Calculated properties

Within r2SCAN+D3(BJ), PtMo3S7Te (#156) is found to have a density of 6.048 g/cm³, a mean distance to the nearest neighbour of 2.437 Å, a lattice constant a of 3.259 Å, a lattice constant c of 24.93 Å and a mean distance from the Pt site to its 6 nearest neighbours of 2.414 Å.

Within r2SCAN+rVV10, aurous sulfide (Au2S) (#129) is found to have a mean Bader charge (Au) of 0.17 e and a mean Bader charge (S) of -0.33 e.